Simulation summary

[r²SCAN] Y2GaP (Cmcm) (remark: metallic, and in good metals electrons carry most of the heat): electronic thermal conductivity κe at 300 K estimated using the Wiedemann-Franz law = 19 W/(m K), Pugh ratio (K/G) = 1.56, longitudinal speed of sound = 5.46 km s⁻¹, shear-wave speed cs = 3.21 km s⁻¹, vm = 3.56 km s⁻¹, Debye temperature θD = 370 K, κ_min = 0.80 W/(m K)
[GGA-PBEsol] D024 TiPt3 (P63/mmc), (0001) surface, 15.7 Å film: electronic DOS in a window of about ±0.2 eV centered on the Fermi energy = 0.498 states/eV per atom